Computed values

crystal & space group & theory & result \\
\hline
InGeSbO6 & P42nm & DFT-r2SCAN & mean atoms-in-molecules (AIM) charge on In 2.05 e; mean atoms-in-molecules (AIM) charge on Ge 2.58 e; mean atoms-in-molecules (AIM) charge on Sb 3.09 e; mean atoms-in-molecules (AIM) charge on O -1.29 e \\
La4In5Ge2 & P2/m & DFT-r2SCAN & mean atoms-in-molecules (AIM) charge on La 1.38 e; mean atoms-in-molecules (AIM) charge on In -0.66 e; mean atoms-in-molecules (AIM) charge on Ge -1.10 e \\